DFT (r2SCAN) predicts that In2B3 in P21/m has a magnetic moment of 0.00 μB/atom. DFT (r2SCAN) predicts that MgIrCuGa in F-43m (remark: metallic, and in good metals electrons carry most of the heat) has a bulk/shear modulus ratio of 4.43, a longitudinal sound velocity of 4.36 km/s, a shear wave velocity of 1.82 km/s, a Debye velocity of 2.05 km/s, a Debye temperature θD of 254 K and a minimum lattice thermal conductivity κ_min of 0.76 W/m-K. r²SCAN+rVV10 gives a-SiO2–ZrO2–Al2O3 (79.6 mol% SiO2, 15.7 mol% ZrO2, 4.7 mol% Al2O3) (remark: a learned potential made the glass; the cells have voids) a harmonic cV at 500 K of 0.858 kJ/(kg K) and a harmonic cV at 600 K of 0.911 kJ/(kg K). r²SCAN+rVV10 gives Ba3Ti3O8 in Cmcm a bulk elastic modulus of 126 GPa.